Compound & Symmetry & System & Functional & Re(ñ) of the film at 193 nm & Imaginary part of the film's refractive index at 193 nm \\
\hline
CrTi2V2O8 & P1 & gap: HSE06, wavelength: 193, period: 100, width: 36, height: 150 & r²SCAN+U with the gap of HSE06, with independent particles & 2.26 & 1.12 \\